Calculated properties

Crystal  Space group  Case  Theory  Remark  Result
Hg2 K1 Pd3  P6/mmm  -  DFT (r2SCAN)  -  formation energy -0.27 eV/atom
amorphous Ti91Al9 oxide  -  -  r2SCAN+rVV10  a learned potential made the glass  Cahill-Pohl minimum thermal conductivity at 300 K 1.3 W/(m K); Cahill-Pohl minimum thermal conductivity at high temperature 1.6 W/(m K); longitudinal speed of sound 6.69 km/s; transverse speed of sound 3.61 km/s
Al1 C2 Cu1 Ti4  P-6m2  -  DFT (r2SCAN)  -  unscreened plasma energy of free electrons 3.39 eV; least unscreened plasma energy over polarisations 2.16 eV; lowest plasmon 15.98 eV; sunlight absorbed by an opaque piece 48 %; daylight through a 10 nm film 30 %; width of hyperbolic range 0.00 eV
Mo1 Pd1 Ti6  I4/mmm  -  DFT (r2SCAN)  -  mean Bader charge (Ti) 0.53 e; mean Bader charge (Mo) -1.34 e; mean Bader charge (Pd) -1.81 e
Ag3 As1 Cl2 F6  C2/m  -  DFT (r2SCAN)  -  mean electron effective mass 0.51 m_e
Cd3 Mg2 S1 Te4  Imm2  (100)-oriented surface, slab thickness = 6.7 Å  DFT (PBEsol)  -  surface ionization energy 5.58 eV
Al1 Ca2 O1 Sc1  P4/mmm  -  DFT (r2SCAN)  -  reflectance (450 nm) 45 %; reflectance (550 nm) 51 %; reflectance (633 nm) 55 %; reflectance (650 nm) 55 %
crystalline VW/a-HfSiO4, interfacial oxygen 7 nm⁻²  -  -  DFT (r2SCAN)  a learned potential made the glass  work function of the parted electrode 5.338 eV; unrelaxed work of separation 1.501 J/m²
Ca2Ga2O5(010) covered by Ti2AlC(0001), fit 2  -  -  r2SCAN+rVV10  this method failed a lab check: work of separation  work of separation 3.90 J/m²
C16H19NO2  P21  -  r2SCAN+rVV10  -  electrons per atom (filled shells, C 2p) 2.8; band centre from the valence band top (filled shells, C 2p) -4.92 eV; electrons per atom (filled shells, H 1s) 0.7; band centre from the valence band top (filled shells, H 1s) -5.61 eV; electrons per atom (filled shells, O 2p) 4.4; band centre from the valence band top (filled shells, O 2p) -4.32 eV
Mo1 Ru5 Si4  P4/mmm  -  DFT (r2SCAN)  -  bulk modulus 286 GPa
Ga2 Ru1  Fddd  -  DFT (PBEsol)  doubtful: the gap is so narrow that the bands may be crossed or inverted  theoretical smallest direct gap 0.956 eV